Computed values

- monoclinic SrGe2F6 (110) in C2/m, no. 12, outermost layer F, subsurface Sr and, on the other side, outermost layer F, subsurface Ge: r2SCAN+rVV10 mean surface stress (f_xx + f_yy)/2 (tension positive) 0.6 N/m